First-principles data

When a complex of a Li atom occupying a Ga lattice site and an In atom occupying a Ga lattice site (Li_Ga–In_Ga) in monoclinic gallia is calculated with PBE0, the transition level above valence band (0/-1) is 1.75 eV and the transition level above valence band (-1/-2) is 2.06 eV.
When the O vacancy (V_O) in BaAl2Ge2O8 in C2/c, no. 15 (8f (0.05, 0.12, 0.99)) is calculated with r2SCAN with HSE06 band edges (remark: further charges may be stable), the transition level above valence band (+2/0) is 2.57 eV and the transition level below conduction band (+2/0) is 3.35 eV.
We ran PBE0 on a complex of a Sr atom occupying a Hf lattice site and a Sr atom occupying a Hf lattice site (Sr_Hf–Sr_Hf) in ordered Hf0.5Zr0.5O2 in Pc, no. 7 (ordered alloy structure) (remark: Sr_Hf–Sr_Hf(-4) can rearrange into a lower defect) and found that its transition level above valence band (-2/-4) is 2.06 eV.
We ran r2SCAN with HSE06 band edges on a C atom occupying an O lattice site (C_O) in monoclinic dibarium titanate (Wyckoff 4e, x = 0.14, y = 0.68, z = 0.64) (remark: further charges may be stable) and found that its transition level above valence band (+4/+1) is 2.74 eV, its transition level below conduction band (+4/+1) is 3.00 eV, its transition level above valence band (+1/0) is 3.19 eV, its transition level below conduction band (+1/0) is 2.54 eV, its transition level above valence band (0/-1) is 3.31 eV and its transition level below conduction band (0/-1) is 2.43 eV.